| Crystal | Symmetry | Functional | Unit cell volume [Å³] | Number of formula units Z |
|---|---|---|---|---|
| SnGaNb6 | Pm-3, No. 200 | SevenNet-0 (machine-learned potential) | 146.1 | 1 |